Computed values

Within HSE06 + spin-orbit coupling, TeSe (P1) is found to have a undoped Seebeck coefficient (900 K) of 90 μV/K.
Within HSE06 hybrid DFT, NdZnSbO (P4/nmm) is found to have a undoped Seebeck coefficient (600 K) of -83 μV/K and a undoped Seebeck coefficient (900 K) of 6 μV/K.
Within HSE06 + spin-orbit coupling, Sc7CoCl12 (R-3) (remark: The electrons are so heavy that they may hop rather than move in bands, which the calculation assumes) is found to have a undoped Seebeck coefficient (a, 600 K) of 523 μV/K, a undoped Seebeck coefficient (a, 900 K) of 379 μV/K, a undoped Seebeck coefficient (c, 600 K) of 276 μV/K and a undoped Seebeck coefficient (c, 900 K) of 188 μV/K.
Within r2SCAN + spin-orbit coupling, CuAu-ordered Ga2SbAs (P-4m2) (remark: The undoped crystal's own electrons and holes change the coefficient by 10 μV/K or more up to 10¹⁹ per cm³ at 600 K and up to 10¹⁹ at 900 K, and the second set's often at heavier doping and lower temperature too. Those values, of which some even have their sign reversed, hang on the gap, and on giving electrons and holes the same relaxation time. r2SCAN usually makes a gap too narrow. HSE06 gives these bands a gap of 0.47 eV) is found to have a undoped Seebeck coefficient (300 K) of -219 μV/K, a undoped Seebeck coefficient (600 K) of -150 μV/K and a undoped Seebeck coefficient (900 K) of -115 μV/K.
InAgTeSe (Cc) was studied in r2SCAN + spin-orbit coupling (remark: The undoped crystal's own electrons and holes change the coefficient by 10 μV/K or more up to 10¹⁸ per cm³ at 600 K and up to 10¹⁹ at 900 K, and the second set's often at heavier doping and lower temperature too. Those values, of which some even have their sign reversed, hang on the gap, and on giving electrons and holes the same relaxation time. r2SCAN usually makes a gap too narrow. HSE06 gives these bands a gap of 0.81 eV), where its undoped Seebeck coefficient (300 K) equals -478 μV/K, its undoped Seebeck coefficient (600 K) equals -261 μV/K and its undoped Seebeck coefficient (900 K) equals -180 μV/K.
Within HSE06 + spin-orbit coupling, Mo5Cu4O17 (P-1) (remark: The electrons are so heavy that they may hop rather than move in bands, which the calculation assumes) is found to have a undoped Seebeck coefficient (900 K) of -174 μV/K.
Within r2SCAN + spin-orbit coupling, Bi4Te3S3 (R3m) (remark: The undoped crystal's own electrons and holes change the coefficient by 10 μV/K or more up to 10¹⁹ per cm³ at 300 K, up to 10²⁰ at 600 K and up to 10²⁰ at 900 K, and the second set's often at heavier doping and lower temperature too. Those values, of which some even have their sign reversed, hang on the gap, and on giving electrons and holes the same relaxation time. r2SCAN usually makes a gap too narrow. HSE06 gives these bands a gap of 0.03 eV) is found to have a undoped Seebeck coefficient (300 K) of 14 μV/K.
InZnF3 (Cmcm) was studied in HSE06 + spin-orbit coupling, where its undoped Seebeck coefficient (600 K) equals 9 μV/K and its undoped Seebeck coefficient (900 K) equals -12 μV/K.
Within HSE06 + spin-orbit coupling, SrTe2 (I4/mcm) is found to have a undoped Seebeck coefficient (a, 600 K) of -27 μV/K, a undoped Seebeck coefficient (a, 900 K) of -32 μV/K, a undoped Seebeck coefficient (c, 600 K) of 210 μV/K and a undoped Seebeck coefficient (c, 900 K) of 174 μV/K.
RhSbAs (P21/c) was studied in r2SCAN + spin-orbit coupling (remark: The undoped crystal's own electrons and holes change the coefficient by 10 μV/K or more up to 10¹⁹ per cm³ at 600 K and up to 10²⁰ at 900 K, and the second set's often at heavier doping and lower temperature too. Those values hang on the gap, and on giving electrons and holes the same relaxation time. r2SCAN usually makes a gap too narrow. HSE06 gives these bands a gap of 0.59 eV), where its undoped Seebeck coefficient (third, 300 K) equals 79 μV/K, its undoped Seebeck coefficient (third, 600 K) equals -7 μV/K and its undoped Seebeck coefficient (third, 900 K) equals -58 μV/K.
Within HSE06 + spin-orbit coupling, MoSeS (P-3m1) is found to have a undoped Seebeck coefficient (600 K) of -232 μV/K and a undoped Seebeck coefficient (900 K) of -155 μV/K.
Within r2SCAN + spin-orbit coupling, Rb4OBr2 (I4/mmm) (remark: The undoped crystal's own electrons and holes change the coefficient by 10 μV/K or more up to 10¹⁹ per cm³ at 900 K, and the second set's often at heavier doping and lower temperature too. Those values hang on the gap, and on giving electrons and holes the same relaxation time. r2SCAN usually makes a gap too narrow. HSE06 gives these bands a gap of 1.70 eV) is found to have a undoped Seebeck coefficient (a, 600 K) of -256 μV/K, a undoped Seebeck coefficient (a, 900 K) of -162 μV/K, a undoped Seebeck coefficient (c, 600 K) of -814 μV/K and a undoped Seebeck coefficient (c, 900 K) of -566 μV/K.